{"compound": "Hg3Se2Br2", "space_group": "C2/m", "method": "HSE06+D3", "unit cell volume (Z = 8) [Å³]": 1574}
{"compound": "2H-GaCuO2", "method": "r2SCAN+D3(BJ)", "unit cell volume (8 atoms) [Å³]": 86.17}
{"compound": "Tl2BaO4", "space_group": "I4/m", "method": "r2SCANh", "unit cell volume (56 atoms) [Å³]": 1185, "volume per atom [Å³]": 21.16}
{"compound": "Ca2PtPd", "space_group": "Fm-3m", "method": "SevenNet-l3i5 (machine-learned potential)", "unit cell volume (16 atoms) [Å³]": 346.4}
{"compound": "SnGeTe2", "space_group": "P4/mmm", "method": "DFT (LDA)", "unit cell volume [Å³]": 112.2, "number of atoms in the cell": 4, "volume per atom [Å³]": 28.06}
{"compound": "Al4P2AsSb", "space_group": "Pmm2", "method": "DFT-PBE", "unit cell volume [Å³]": 188.8, "number of atoms in the cell": 8}
{"compound": "Ir4In3Pb3", "space_group": "P2/m", "method": "PET-MAD-S 1.6 (machine-learned potential)", "unit cell volume (10 atoms) [Å³]": 206.5}
{"compound": "Na2NiBeGa4As3", "space_group": "R3m", "method": "DFT-r2SCAN", "unit cell volume (hexagonal axes) [Å³]": 627.3, "number of atoms in the cell": 33}